DFT results

compound, space group, theory, result
Zr₂I₂BrCl, #1, DFT (LDA), conventional cell volume 319.5 Å³; number of formula units Z 2
Ag₂CuSn₃, #167, WC, conventional cell volume (hexagonal axes) 771.5 Å³; number of formula units Z 6; volume per atom 21.43 Å³
C2H5N2Cl, Cmc21, r2SCAN+rVV10, conventional cell volume (40 atoms) 417.2 Å³
BaSn2S3, Cmcm, PET-OMat-S (machine-learned potential), conventional cell volume (24 atoms) 777.3 Å³